DFT results

Formula; Symmetry; System; Theory; Result
SnAlLa2; Amm2; -; DFT (PBEsol); "density of states N(E) averaged over approximately EF ± 0.2 eV 1.052 states/eV per atom; average electron speed at the Fermi level 2.290 10⁵ m/s; polycrystalline shear modulus in the Voigt-Reuss-Hill approximation 25.91 GPa; Young's modulus (Voigt–Reuss–Hill average) 67.13 GPa; ν_VRH 0.296; speed of sound (longitudinal, polycrystalline) 3.885 km/s"
PtPdAgSb; F-43m; -; DFT-LDA; "density of states N(E) averaged over approximately EF ± 0.2 eV 0.398 states/eV per atom; average electron speed at the Fermi level 7.163 10⁵ m/s"
Sc2VC2; C2/c; (010) surface, 9.7 Å film; r2SCAN meta-GGA; density of states N(E) averaged over approximately EF ± 0.2 eV 0.730 states/eV per atom
In2Au2Ca; I4/mmm; -; MS2; density of states N(E) averaged over approximately EF ± 0.2 eV 0.495 states/eV per atom
Co3Si; P6_3/mmc; -; HISS; density of states N(E) averaged over approximately EF ± 0.2 eV 0.433 states/eV per atom
ordered Al1.5Ga0.5S2Te; Cm; -; DFT (PBEsol); density of states N(E) averaged over approximately EF ± 0.2 eV 0.050 states/eV per atom
Ta5Ge; Cmmm; -; r2SCAN+SOC; density of states N(E) averaged over approximately EF ± 0.2 eV 0.664 states/eV per atom
AgAuSc(110) slab; I4mm; d_slab = 5.0 Å; HSE06 hybrid DFT; density of states N(E) averaged over approximately EF ± 0.2 eV 0.500 states/eV per atom